r2SCAN gives Bi<sub>8</sub>O<sub>8</sub>TeS<sub>3</sub> [No. 12] a hole effective mass m<sub>h</sub>* harmonically averaged over directions of 0.484 m0 and an excess enthalpy over a mechanical mixture of Pnnm Bi<sub>2</sub>O<sub>2</sub>S and Pnnm Bi<sub>2</sub>O<sub>2</sub>Te of 12.66 meV/atom.

r2SCAN gives Mg<sub>2</sub>PbGeAs<sub>4</sub> [No. 82] a formation energy per atom of -0.3 eV atom⁻¹.

r²SCAN shifted to the HSE06 gap predicts that LiAgAl<sub>2</sub>Se<sub>4</sub> [No. 82] has a RI (long-wavelength limit) of 2.29, a high-frequency dielectric constant ε<sub>∞</sub> of 5.26, a 589 nm refractive index of 2.41, a long-wavelength birefringence of 0.024, a birefringence at 589 nm of 0.025 and an Abbe number of 15.

LDA gives the (100) facet of MnBiS<sub>2</sub>Br [No. 12] (18.7 Å thin film) (remark: not the ground state) a maximum site-projected spin moment of 4.545 μB.

r2SCAN predicts that Fr<sub>3</sub>Al<sub>2</sub>H<sub>9</sub> [No. 194] has a formation energy per atom of -0.3 eV atom⁻¹.

r²SCAN+SOC gives positive charge carriers (holes) in ordered CdTe<sub>0.75</sub>S<sub>0.25</sub> [No. 25] (remark: The undoped crystal's own electrons and holes change the coefficient by 10 μV/K or more up to 10¹⁸ per cm³ at 900 K, and the second set's often at heavier doping and lower temperature too. Those values hang on the gap, and on giving electrons and holes the same relaxation time. r2SCAN usually makes a gap too narrow. HSE06 gives these bands a gap of 1.15 eV) a maximum S²σ/τ at 300 K of 5.7 ×10¹⁰ W/(m K² s), a maximum S²σ/τ at 600 K of 15 ×10¹⁰ W/(m K² s) and a maximum S²σ/τ at 900 K of 24 ×10¹⁰ W/(m K² s).

r2SCAN gives MgZr(PO<sub>4</sub>)<sub>2</sub>·4H<sub>2</sub>O [No. 2] a formation energy per atom of -2.0 eV atom⁻¹.

r2SCAN predicts that TaFeRu<sub>2</sub> [No. 225] has an interband ε<sub>2</sub> at 0.5 eV of 30, an interband ε<sub>2</sub> at 0.75 eV of 34, an interband ε<sub>2</sub> at 1 eV of 28, an interband ε<sub>2</sub> at 1.25 eV of 28, an interband ε<sub>2</sub> at 1.5 eV of 42 and an interband ε<sub>2</sub> at 2 eV of 25.